With r2SCAN, we obtain for ilmenite-type CdSnO<sub>3</sub> a cell parameter a of 5.476 Å, a unit-cell parameter c of 15.02 Å, a mass per unit volume of 7.129 g/cm³, a mean nearest-neighbor separation of 2.087 Å and an average nearest-neighbor distance around Cd (CN = 6) of 2.346 Å. Experiment gives it a = 5.454, c = 14.968 Å (ilmenite). Experiment gives CdSnO3 (perovskite type, Pnma) a density of 7.615 g/cm³ (X-ray cell volume).
Calculations on a selenium substitutional on tellurium (next to 3 Ag and 3 Sb) in Ag<sub>4</sub>GeSb<sub>3</sub>Te<sub>8</sub> (R-3m) (Se doping level: 12.5%) with r2SCAN yield a cell parameter a of 8.516 Å, a unit-cell parameter c of 20.66 Å, an average distance from the impurity site to the 6 nearest atoms of 2.926 Å and an atomic volume change ΔΩ/Ω<sub>0</sub> of -1.942 %.
Calculations on ordered GaP<sub>0.6</sub>As<sub>0.4</sub> (C2) with r2SCAN yield a cell parameter a of 12.37 Å, a b of 5.536 Å, a unit-cell parameter c of 8.750 Å, a mass per unit volume of 4.632 g/cm³, a mean nearest-neighbor separation of 2.379 Å and an angle between the a and c axes of the conventional cell of 135.0 degrees.
With HSE06, we obtain for ordered MgS<sub>0.5</sub>Te<sub>0.5</sub> (P3m1) (-2% axial strain in the [0001] direction) a cell parameter a of 4.315 Å, a unit-cell parameter c of 13.70 Å, a mass per unit volume of 3.131 g/cm³, a mean nearest-neighbor separation of 2.549 Å, a shortest bond length from Mg to its first coordination sphere of 2.413 Å and a longest Mg bond length in the first coordination shell of 2.788 Å.
With r2SCAN, we obtain for CdTl<sub>4</sub>P<sub>4</sub>Se (R3m) a cell parameter a of 4.282 Å, a unit-cell parameter c of 52.69 Å, a mass per unit volume of 6.743 g/cm³, a mean nearest-neighbor separation of 2.601 Å, a shortest bond length from Cd to its first coordination sphere of 2.530 Å and a longest Cd bond length in the first coordination shell of 2.681 Å.
Calculations on Al substituting for Si in Rh4NiSi2 (R-3m) (1 in 8) with PBEsol yield a cell parameter a of 4.033 Å, a unit-cell parameter c of 19.71 Å, an average distance from the impurity site to the 8 nearest atoms of 2.521 Å and an atomic volume change ΔΩ/Ω<sub>0</sub> of 0.691 %.
With r2SCAN, we obtain for GaAl<sub>2</sub>B<sub>2</sub>P<sub>4</sub>N (Imm2) a cell parameter a of 3.446 Å, a b of 17.28 Å, a unit-cell parameter c of 4.956 Å, a mass per unit volume of 3.188 g/cm³ and a mean nearest-neighbor separation of 1.962 Å.
With r2SCAN, we obtain for a phosphorus substitutional on silicon (site 1 of 4) in Ge<sub>2</sub>Si (Pmm2) (1 out of 16) a cell parameter a of 3.948 Å, a b of 3.977 Å, a unit-cell parameter c of 16.66 Å, an average distance from the impurity site to the 4 nearest atoms of 2.421 Å and an atomic volume change ΔΩ/Ω<sub>0</sub> of -0.046 %.
With r2SCAN, we obtain for a calcium substitutional on barium (site 2 of 2) in nine-layer rhombohedral BaRuO<sub>3</sub> (1 out of 6) a cell parameter a of 5.737 Å, a unit-cell parameter c of 21.52 Å and an atomic volume change ΔΩ/Ω<sub>0</sub> of -0.812 %.
Calculations on Ag<sub>2</sub>GeSiTe<sub>4</sub> (Fmm2) (+2% axial strain in the [001] direction) with HSE06 yield a cell parameter a of 8.211 Å, a b of 9.787 Å, a unit-cell parameter c of 12.42 Å, a mass per unit volume of 5.502 g/cm³, a mean nearest-neighbor separation of 2.633 Å and a shortest bond length from Te to its first coordination sphere of 2.487 Å.
With vdW-DF2, we obtain for bixbyite-type Tm<sub>2</sub>S<sub>3</sub> a cell parameter a of 12.778 Å. In the lab, Tm2S3 (Ia-3) shows a = 12.449 Å (θ, Mn2O3 type).
Calculations on Bi<sub>2</sub>STeCl<sub>2</sub> (P3m1) with HSE06+D3 yield a cell parameter a of 4.135 Å, a unit-cell parameter c of 12.63 Å, a mass per unit volume of 5.757 g/cm³, a mean nearest-neighbor separation of 2.871 Å, a shortest bond length from S to its first coordination sphere of 2.728 Å and a longest S bond length in the first coordination shell of 2.728 Å.